Simulation summary

1. zircon-type TmVO4: PET-OMat-S (machine-learned potential) cell volume 319.6 Å³, number of atoms in the cell 24, volume per atom 13.31 Å³
2. Ti3TaCo8 in R3m, #160: EAM (force field) volume of the unit cell (hexagonal axes, Z = 3) 470.3 Å³
3. Sc2O2Se in Immm, #71: PBEsol unit-cell volume 163.4 Å³, number of formula units Z 2
4. Ni5CuSbSe2 in I4mm: r2SCAN unit-cell volume (Z = 2) 257.9 Å³, volume per atom 14.33 Å³
5. SnGeO4 in I41md, #109: PET-OMAD-S+D3(BJ) (machine-learned potential) cell volume V 256.0 Å³, number of formula units Z 4, volume per atom 10.67 Å³
6. gray Se: PBEsol (remark: doubtful: it relaxed to a cell whose proportions differ from the given one's by over 8%) volume of the unit cell (3 atoms) 73.37 Å³
7. Ta3Co4B7 in Cmcm, #63: r2SCAN conventional cell volume 510.2 Å³, number of formula units Z 4, volume per atom 9.110 Å³
8. ordered In0.75Ga0.25N in Pc, #7: GFN1-xTB (tight binding) unit cell volume (16 atoms) 257.5 Å³, volume per atom 16.09 Å³
9. KYNb2O6 in I-42m: vdW-DF-C09 unit cell volume 248.6 Å³, number of atoms in the cell 20
10. Hf3Si3N8 in R-3m: r2SCAN+rVV10 conventional cell volume (hexagonal axes) 447.8 Å³, number of atoms in the cell 42
11. Ti2CdPb in I4/mmm, #139: PET-OMAD-S (machine-learned potential) unit cell volume 604.8 Å³, number of atoms in the cell 32
12. KAuHg in C2/m, #12: r2SCAN unit cell volume 333.7 Å³, number of atoms in the cell 12
13. Cd2Pb2S2SeTe in Amm2, #38: PET-OMat-S (machine-learned potential) conventional cell volume (16 atoms) 520.5 Å³
14. WAlB in Cmcm, #63: PBE cell volume V (12 atoms) 140.6 Å³
15. Cd3Zn4O7 in Imm2, #44: PBEsol conventional cell volume 377.7 Å³, number of atoms in the cell 28
16. SrPdBi2 in Cmcm, #63: r2SCAN+rVV10 unit cell volume 467.0 Å³, number of atoms in the cell 16, volume per atom 29.19 Å³
17. LaAuS2 in Pnnm, #58: vdW-DF volume of the unit cell (8 atoms) 217.6 Å³, volume per atom 27.20 Å³
18. rhombohedral LaGaO3 in R-3c: HSE06 cell volume V (hexagonal axes) 352.3 Å³, number of formula units Z 6, volume per atom 11.74 Å³
19. Rb2BiSbO4 in C2, #5: SevenNet-0 (machine-learned potential) volume of the unit cell (Z = 2) 361.8 Å³, volume per atom 22.61 Å³
20. Ta5Ni6Sn6 in Cm, #8: r2SCAN cell volume V (34 atoms) 622.9 Å³
21. bismuthinite (Bi2S3): r2SCAN+D3 conventional cell volume (20 atoms) 501.0 Å³
22. pyrite-type PtP2 in Pa-3: PBEsol conventional cell volume (Z = 4) 184.6 Å³
23. Ag8CuNi in Cmmm, #65: PET-OMAD-S (machine-learned potential) volume of the conventional unit cell 309.1 Å³, number of atoms in the cell 20
24. NaAuF4 in C2/m: SevenNet-l3i5 (machine-learned potential) unit cell volume (Z = 2) 197.6 Å³